Computed values

When Nd4V5Si4O22 in P-1 is calculated with r²SCAN+U (remark: has imaginary modes), the most negative vibrational frequency of the lattice is -23 cm⁻¹, the maximum phonon frequency is 1181 cm⁻¹ and the highest long-wavelength LO phonon frequency ω_LO is 1181 cm⁻¹.

We ran r2SCAN meta-GGA on CuMgPdF6 in P4_2nm (remark: has imaginary modes) and found that its most negative vibrational frequency of the lattice is -43 cm⁻¹, its maximum phonon frequency is 551 cm⁻¹ and its highest long-wavelength LO phonon frequency ω_LO is 551 cm⁻¹.

We ran r2SCAN meta-GGA on silver lanthanum double tungstate (LaAgW2O8) in C2/m (remark: has imaginary modes) and found that its most negative vibrational frequency of the lattice is -13 cm⁻¹, its maximum phonon frequency is 962 cm⁻¹ and its highest long-wavelength LO phonon frequency ω_LO is 957 cm⁻¹.

We ran r²SCAN+U+rVV10 on V(C4O4)F·2H2O in P2_1/c (remark: has imaginary modes) and found that its most negative vibrational frequency of the lattice is -25 cm⁻¹, its maximum phonon frequency is 3371 cm⁻¹ and its highest long-wavelength LO phonon frequency ω_LO is 3371 cm⁻¹.

We ran r2SCAN meta-GGA on Ga2GeS4 in Cccm (remark: has imaginary modes) and found that its most negative vibrational frequency of the lattice is -131 cm⁻¹ and its maximum phonon frequency is 413 cm⁻¹.

When Ba2Zn(BO3)2 in C2/m is calculated with r2SCAN meta-GGA (remark: has imaginary modes), the most negative vibrational frequency of the lattice is -25 cm⁻¹, the maximum phonon frequency is 1329 cm⁻¹ and the highest long-wavelength LO phonon frequency ω_LO is 1329 cm⁻¹.

We ran r2SCAN meta-GGA on SrIr2As2 in I4/mmm (remark: has imaginary modes) and found that its most negative vibrational frequency of the lattice is -15 cm⁻¹ and its maximum phonon frequency is 265 cm⁻¹.

When T-50 elemental boron is calculated with r2SCAN meta-GGA (remark: has imaginary modes), the most negative vibrational frequency of the lattice is -151 cm⁻¹ and the maximum phonon frequency is 1015 cm⁻¹.

When SrAgGe2O6 in C2/c is calculated with r2SCAN meta-GGA (remark: has imaginary modes), the most negative vibrational frequency of the lattice is -49 cm⁻¹, the maximum phonon frequency is 871 cm⁻¹ and the highest long-wavelength LO phonon frequency ω_LO is 869 cm⁻¹.